Simulation summary

DFT (r2SCAN) gives WPdPt in Imm2, orthorhombic a g(EF) of 0.53 per eV per atom.
DFT (r2SCAN) gives LaCuAuIn in F-43m a g(EF) of 0.37 per eV per atom.
DFT (r2SCAN) predicts that HfTiMnCo in F-43m, cubic has a g(EF) of 0.33 per eV per atom.
DFT (r2SCAN) gives La2Y2Si2O in I4/mmm a g(EF) of 0.43 per eV per atom.
DFT (r2SCAN) predicts that GdPdSn in Pnma, orthorhombic has a g(EF) of 0.50 per eV per atom.
r2SCAN+rVV10 predicts that NiCoSe4 in P2/m, monoclinic has a g(EF) of 0.33 per eV per atom.
DFT (r2SCAN) predicts that Pt5Cu6Zn in Immm, orthorhombic has a g(EF) of 0.36 per eV per atom.
DFT (r2SCAN) gives Sc4RhAl3 in P4/mmm, tetragonal a g(EF) of 0.43 per eV per atom.
DFT (r2SCAN) gives Ti4Co2Al5 in P2/m, monoclinic a g(EF) of 0.37 per eV per atom.
DFT (r2SCAN) predicts that MgVSn4 in I4/mcm, tetragonal has a g(EF) of 0.39 per eV per atom.
DFT (r2SCAN) predicts that MgZnAl in Pnma, orthorhombic has a g(EF) of 0.26 per eV per atom.
DFT (r2SCAN) predicts that Mn2TiS4 in Imma, orthorhombic has a g(EF) of 0.19 per eV per atom.